First-principles data

rhombohedral ThTcCl (thorium technetium chloride) (#166) | r²SCAN+rVV10 | cell volume V (hexagonal axes, 18 atoms): 463.9 Å³
monoclinic Na$_{3}$WN$_{3}$ (sodium tungsten nitride) (#9) | DFT-r2SCAN | cell volume V (Z = 8): 850.6 Å³
trigonal HgSnSb2Te5 (P3m1, no. 156) | DFT (LDA) | cell volume V (9 atoms): 269.7 Å³
tetragonal MnSnO$_{4}$ (manganese tin oxide) (#109) | r²SCAN+U | cell volume V: 256.8 Å³ | number of atoms in the cell: 24 | volume per atom: 10.70 Å³
beta-mercury(II) sulfide | PBE+D3 | cell volume V (8 atoms): 201.8 Å³
hexagonal Au-Zn compound Au$_{3}$Zn (#194) | AM05 | cell volume V (Z = 2): 129.1 Å³
Y2Pt4InSi3 (P-4m2) | DFT-r2SCAN | cell volume V (10 atoms): 181.7 Å³
rutile tin(IV) oxide (#136) | DFT-PBEsol | cell volume V: 73.28 Å³ | number of formula units Z: 2 | volume per atom: 12.21 Å³
InBAlAs3 (Cm) | PET-OMat-S (machine-learned potential) | cell volume V: 259.4 Å³ | number of formula units Z: 2 | volume per atom: 21.62 Å³
cubic perovskite calcium titanium trioxide | DFT-r2SCAN | cell volume V: 57.40 Å³ | number of formula units Z: 1
MnPt15Se16 (Fmm2) | DFT-r2SCAN | cell volume V (Z = 4): 2780 Å³
orthorhombic Cs$_{2}$PbClI$_{3}$Br$_{2}$ (#42) | r²SCAN+rVV10 | cell volume V (Z = 4): 1427 Å³